DFT results

We ran PET-OMAD-S (machine-learned potential) on Li2Ti2Pt2AlGa in P4mm and found that its unit cell volume (8 atoms) is 117.8 Å³.
When PbGaV4 in P4/mmm is calculated with MS-PBEl, the cell volume (Z = 1) is 91.06 Å³.
We ran HSE06 on Cu2LiNaTe2 in P4/nmm and found that its conventional cell volume is 253.3 Å³, its number of atoms in the cell is 12 and its volume per atom is 21.11 Å³.
We ran PET-OMAD-S (machine-learned potential) on WHfN2 in P-6m2 and found that its unit cell volume (4 atoms) is 42.41 Å³.
We ran r²SCAN+rVV10 on Ag4PtSe3 in C2/m and found that its unit cell volume is 650.6 Å³ and its number of atoms in the cell is 32.
We ran r2SCAN on Sm2Te3O12 in P-3m1 and found that its cell volume V is 276.4 Å³, its number of formula units Z is 1 and its volume per atom is 16.26 Å³.
When Cu7Ti2 in Fmmm is calculated with EAM (force field), the volume of the unit cell (Z = 4) is 478.3 Å³.
We ran HSE06+D3 on SnLiF3 in R3m and found that its unit-cell volume (hexagonal axes) is 196.3 Å³, its number of atoms in the cell is 15 and its volume per atom is 13.09 Å³.